NiPtMnCo2Fe5 (space group Pm, No. 6)
functional: SevenNet-l3i5 (machine-learned potential)
unit cell volume: 116.1 Å³
number of formula units Z: 1

Fe2SrF8 (space group I422, No. 97)
functional: PBE+U
unit cell volume: 327.6 Å³
number of atoms in the cell: 22
volume per atom: 14.89 Å³

Ga2ZnAgLa (space group I-4m2, No. 119)
functional: DFT-LDA
cell volume (Z = 2): 191.2 Å³

CrPd2Pt9 (space group P4/mmm)
functional: DFT (r2SCAN)
unit cell volume (Z = 1): 180.5 Å³